{"formula": "La₂N₅NbTa", "sg": "Cmc2₁", "xc": "r2SCAN meta-GGA", "formation energy [eV atom⁻¹]": -1.5}
{"formula": "Cd₂OS", "sg": "I4̄2d", "xc": "r²SCAN+rVV10", "formation energy [eV atom⁻¹]": -1.0}
{"formula": "C₄Hf₂NbW", "sg": "C2/m", "xc": "DFT-LDA", "remark": "doubtful: it includes the strain energy of another functional's geometry", "formation energy [eV atom⁻¹]": -0.7}
{"formula": "CsTlLi2Br4", "sg": "I-42m", "xc": "HSE06 hybrid DFT", "formation energy [eV atom⁻¹]": -1.5}
{"formula": "Se₃Th₂", "sg": "Pnma", "xc": "r2SCAN meta-GGA", "formation energy [eV atom⁻¹]": -2.0, "measured": "formation enthalpy -936 kJ/mol (298 K, static bomb calorimetry)"}
{"formula": "RaPuS3", "sg": "Pnma", "xc": "r²SCAN+rVV10", "formation energy [eV atom⁻¹]": -2.1}
{"formula": "MnNi", "sg": "P4/mmm", "xc": "B3LYP", "formation energy [eV atom⁻¹]": -0.4}
{"formula": "InLuS₂", "sg": "P6₃/mmc", "xc": "MACE-MPA-0 (machine-learned potential)", "formation energy [eV atom⁻¹]": -1.4}
{"formula": "wurtz-stannite Ag₂CdGeS₄", "xc": "r²SCAN+rVV10", "formation energy [eV atom⁻¹]": -0.4}
{"formula": "Ge₄Hf₄Ni", "sg": "C2/m", "xc": "DFT (PBEsol)", "formation energy [eV atom⁻¹]": -0.7}
{"formula": "In₃PdPt₂Y₃", "sg": "P6̄2m", "xc": "r2SCAN meta-GGA", "formation energy [eV atom⁻¹]": -1.1}
{"formula": "RuTiW₂", "sg": "Immm", "xc": "DFT (PBEsol)", "formation energy [eV atom⁻¹]": -0.2}
{"formula": "Rb2TeO4", "sg": "I4/mmm", "xc": "DFT (PBEsol)", "formation energy [eV atom⁻¹]": -1.4}
{"formula": "Al₂CuIr₂MnZr₂", "sg": "Fmm2", "xc": "PET-OMat-S (machine-learned potential)", "formation energy [eV atom⁻¹]": -0.6}
{"formula": "As₂Ga₃In₃P₄", "sg": "I4̄2d", "xc": "r2SCAN meta-GGA", "formation energy [eV atom⁻¹]": -0.4}
{"formula": "C12H17Cl2NO4", "sg": "P-1", "xc": "r²SCAN+rVV10", "formation energy [eV atom⁻¹]": -0.3}
{"formula": "Ag₂InY₂", "sg": "P4/mbm", "xc": "r2SCAN meta-GGA", "formation energy [eV atom⁻¹]": -0.4}
{"formula": "Se₂Ta", "sg": "C2/m", "xc": "DFT-LDA", "remark": "doubtful: it includes the strain energy of another functional's geometry", "formation energy [eV atom⁻¹]": -0.8}
{"formula": "Pt₂ScTi", "sg": "Cm", "xc": "r2SCAN meta-GGA", "formation energy [eV atom⁻¹]": -1.2}
{"formula": "Al₂O₃", "sg": "Pbca", "xc": "r2SCAN meta-GGA", "formation energy [eV atom⁻¹]": -3.3, "measured": "Al2O3 (phase not stated): formation enthalpy -1669.8 kJ/mol (298 K)"}
{"formula": "Ca4ZnCd", "sg": "P4/nmm", "xc": "PET-MAD-S 1.6 (machine-learned potential)", "formation energy [eV atom⁻¹]": -0.2}
{"formula": "B₈O₂₃Sb₈SeSr₂₄", "sg": "Amm2", "xc": "r²SCANh", "formation energy [eV atom⁻¹]": -2.5}
{"formula": "Cs2KCu2Br6", "sg": "C2/m", "xc": "r²SCAN+U+rVV10", "formation energy [eV atom⁻¹]": -1.3}
{"formula": "O₄Os", "sg": "C2/c", "xc": "BLYP", "remark": "it relaxed far from the starting structure", "formation energy [eV atom⁻¹]": -1.2, "measured": "formation enthalpy -94.2 kcal/mol (yellow, 298 K)"}
{"formula": "GaS₃Sc₄", "sg": "Pm3̄m", "xc": "r2SCAN meta-GGA", "formation energy [eV atom⁻¹]": -1.7}
{"formula": "omeiite (As₂Os)", "sg": "Pnnm", "xc": "r²SCAN+rVV10", "formation energy [eV atom⁻¹]": -0.3}
{"formula": "Sm2O3", "sg": "C2/m", "xc": "r2SCAN meta-GGA", "formation energy [eV atom⁻¹]": -3.7, "measured": "formation enthalpy -1815 kJ/mol (B-type (monoclinic), 298.15 K, combustion calorimetry)"}
{"formula": "NbPtS₃Se", "sg": "P3m1", "xc": "HSE06 hybrid DFT", "remark": "doubtful: it includes the strain energy of another functional's geometry", "formation energy [eV atom⁻¹]": -0.7}
{"formula": "AuPt₂Rh", "sg": "P4/mmm", "xc": "r2SCAN meta-GGA", "formation energy [eV atom⁻¹]": 0.0}
{"formula": "Mn₂Se₆Tl₃U", "sg": "C2/m", "xc": "r²SCAN+rVV10", "formation energy [eV atom⁻¹]": -0.9}
{"formula": "NaSc₃Te₄", "sg": "I4/mmm", "xc": "r²SCAN+rVV10", "formation energy [eV atom⁻¹]": -1.3}
{"formula": "calcite-type FeBO3", "sg": "R-3c", "xc": "optB88-vdW", "formation energy [eV atom⁻¹]": -2.0}